Calculated properties

Ag1 Cu3 S4 Ti1 (P-43m, #215), temperature: 300 / Boltzmann equation in PET-MAD, on a structure that the potential relaxed and DFT didn't / MLIP-BTE fraction of phonon thermal conductivity arising from intermode tunneling at 300 K 16 % / τ_4ph⁻¹/τ_tot⁻¹ for heat-carrying phonons at T = 300 K (machine-learned potential, Boltzmann equation) 26 % / phonon mean-free-path at a normalised accumulated thermal conductivity of 0.5 at 300 K (Peierls–Boltzmann equation, ML interatomic potential) 9.5 nm / 300 K lattice thermal conductivity (LTC) along a from the Peierls–Boltzmann equation using a machine-learned potential 0.89 W/(m·K) / lattice thermal conductivity along the b axis at 300 K from the Boltzmann transport equation with a machine-learning potential 0.89 W/(m·K) / lattice thermal conductivity κL in the c direction at 300 K from the phonon BTE with a machine learning interatomic potential 0.89 W/(m·K)
Ba3 Bi2 Ca1 Te1 (P212121, #19), temperature: 300 / Boltzmann equation in PET-MAD, on a structure that the potential relaxed and DFT didn't / MLIP-BTE fraction of phonon thermal conductivity arising from intermode tunneling at 300 K 22 % / τ_4ph⁻¹/τ_tot⁻¹ for heat-carrying phonons at T = 300 K (machine-learned potential, Boltzmann equation) 6 % / phonon mean-free-path at a normalised accumulated thermal conductivity of 0.5 at 300 K (Peierls–Boltzmann equation, ML interatomic potential) 13.9 nm
Br1 I1 Zr1 (P-6m2, #187), temperature: 300 / Boltzmann equation in PET-MAD, on a structure that the potential relaxed and DFT didn't / MLIP-BTE fraction of phonon thermal conductivity arising from intermode tunneling at 300 K 0.0 % / τ_4ph⁻¹/τ_tot⁻¹ for heat-carrying phonons at T = 300 K (machine-learned potential, Boltzmann equation) 4 % / phonon mean-free-path at a normalised accumulated thermal conductivity of 0.5 at 300 K (Peierls–Boltzmann equation, ML interatomic potential) 66.2 nm
Ga1 In1 O3 (P63/mmc, #194), temperature: 300 / Boltzmann equation in PET-MAD, on a structure that the potential relaxed and DFT didn't / MLIP-BTE fraction of phonon thermal conductivity arising from intermode tunneling at 300 K 1 % / τ_4ph⁻¹/τ_tot⁻¹ for heat-carrying phonons at T = 300 K (machine-learned potential, Boltzmann equation) 4 % / phonon mean-free-path at a normalised accumulated thermal conductivity of 0.5 at 300 K (Peierls–Boltzmann equation, ML interatomic potential) 87.1 nm
NaSbO3 (Cmcm), temperature: 300 / Boltzmann equation in PET-MAD, on a structure that the potential relaxed and DFT didn't / MLIP-BTE fraction of phonon thermal conductivity arising from intermode tunneling at 300 K 2 % / τ_4ph⁻¹/τ_tot⁻¹ for heat-carrying phonons at T = 300 K (machine-learned potential, Boltzmann equation) 11 % / phonon mean-free-path at a normalised accumulated thermal conductivity of 0.5 at 300 K (Peierls–Boltzmann equation, ML interatomic potential) 22.5 nm
Ge1 I2 La2 Pt1 (P3m1, #156), temperature: 300 / Boltzmann equation in PET-MAD, on a structure that the potential relaxed and DFT didn't / MLIP-BTE fraction of phonon thermal conductivity arising from intermode tunneling at 300 K 2 % / τ_4ph⁻¹/τ_tot⁻¹ for heat-carrying phonons at T = 300 K (machine-learned potential, Boltzmann equation) 7 % / phonon mean-free-path at a normalised accumulated thermal conductivity of 0.5 at 300 K (Peierls–Boltzmann equation, ML interatomic potential) 37.0 nm
AlRhO3 (R3c), temperature: 300 / Boltzmann equation in PET-MAD, on a structure that the potential relaxed and DFT didn't / MLIP-BTE fraction of phonon thermal conductivity arising from intermode tunneling at 300 K 1 % / τ_4ph⁻¹/τ_tot⁻¹ for heat-carrying phonons at T = 300 K (machine-learned potential, Boltzmann equation) 2 % / phonon mean-free-path at a normalised accumulated thermal conductivity of 0.5 at 300 K (Peierls–Boltzmann equation, ML interatomic potential) 93.8 nm
Cu1 Li1 N2 Sr2 (Pmmm, #47), temperature: 300 / Boltzmann equation in PET-MAD, on a structure that the potential relaxed and DFT didn't / MLIP-BTE fraction of phonon thermal conductivity arising from intermode tunneling at 300 K 2 % / τ_4ph⁻¹/τ_tot⁻¹ for heat-carrying phonons at T = 300 K (machine-learned potential, Boltzmann equation) 10 % / phonon mean-free-path at a normalised accumulated thermal conductivity of 0.5 at 300 K (Peierls–Boltzmann equation, ML interatomic potential) 25.3 nm
Sr2CoPaO6 (R-3), temperature: 300 / Boltzmann equation in PET-MAD, on a structure that the potential relaxed and DFT didn't / MLIP-BTE fraction of phonon thermal conductivity arising from intermode tunneling at 300 K 10 % / τ_4ph⁻¹/τ_tot⁻¹ for heat-carrying phonons at T = 300 K (machine-learned potential, Boltzmann equation) 10 % / phonon mean-free-path at a normalised accumulated thermal conductivity of 0.5 at 300 K (Peierls–Boltzmann equation, ML interatomic potential) 7.1 nm
Cs2 Sb2 Sn1 (Ibam, #72), temperature: 300 / Boltzmann equation in PET-MAD, on a structure that the potential relaxed and DFT didn't / MLIP-BTE fraction of phonon thermal conductivity arising from intermode tunneling at 300 K 9 % / τ_4ph⁻¹/τ_tot⁻¹ for heat-carrying phonons at T = 300 K (machine-learned potential, Boltzmann equation) 14 % / phonon mean-free-path at a normalised accumulated thermal conductivity of 0.5 at 300 K (Peierls–Boltzmann equation, ML interatomic potential) 18.7 nm
HfSe3 (P21/m), temperature: 300 / Boltzmann equation in PET-MAD, on a structure that the potential relaxed and DFT didn't / MLIP-BTE fraction of phonon thermal conductivity arising from intermode tunneling at 300 K 3 % / τ_4ph⁻¹/τ_tot⁻¹ for heat-carrying phonons at T = 300 K (machine-learned potential, Boltzmann equation) 13 % / phonon mean-free-path at a normalised accumulated thermal conductivity of 0.5 at 300 K (Peierls–Boltzmann equation, ML interatomic potential) 35.6 nm
As2 Mg1 O6 (P-31m, #162), temperature: 300 / Boltzmann equation in PET-MAD, on a structure that the potential relaxed and DFT didn't / MLIP-BTE fraction of phonon thermal conductivity arising from intermode tunneling at 300 K 2 % / τ_4ph⁻¹/τ_tot⁻¹ for heat-carrying phonons at T = 300 K (machine-learned potential, Boltzmann equation) 4 % / phonon mean-free-path at a normalised accumulated thermal conductivity of 0.5 at 300 K (Peierls–Boltzmann equation, ML interatomic potential) 40.2 nm
wurtz-stannite Li2CdGeO4, temperature: 300 / Boltzmann equation in PET-MAD, on a structure that the potential relaxed and DFT didn't / MLIP-BTE fraction of phonon thermal conductivity arising from intermode tunneling at 300 K 4 % / τ_4ph⁻¹/τ_tot⁻¹ for heat-carrying phonons at T = 300 K (machine-learned potential, Boltzmann equation) 6 % / phonon mean-free-path at a normalised accumulated thermal conductivity of 0.5 at 300 K (Peierls–Boltzmann equation, ML interatomic potential) 58.2 nm
Cu1 In1 P4 Sn2 (I-4, #82), temperature: 300 / Boltzmann equation in PET-MAD, on a structure that the potential relaxed and DFT didn't / MLIP-BTE fraction of phonon thermal conductivity arising from intermode tunneling at 300 K 0.0 % / τ_4ph⁻¹/τ_tot⁻¹ for heat-carrying phonons at T = 300 K (machine-learned potential, Boltzmann equation) 17 % / phonon mean-free-path at a normalised accumulated thermal conductivity of 0.5 at 300 K (Peierls–Boltzmann equation, ML interatomic potential) 333.7 nm
Bi1 Cs1 O3 Sr1 (P3, #143), temperature: 300 / Boltzmann equation in PET-MAD, on a structure that the potential relaxed and DFT didn't / MLIP-BTE fraction of phonon thermal conductivity arising from intermode tunneling at 300 K 16 % / τ_4ph⁻¹/τ_tot⁻¹ for heat-carrying phonons at T = 300 K (machine-learned potential, Boltzmann equation) 10 % / phonon mean-free-path at a normalised accumulated thermal conductivity of 0.5 at 300 K (Peierls–Boltzmann equation, ML interatomic potential) 18.5 nm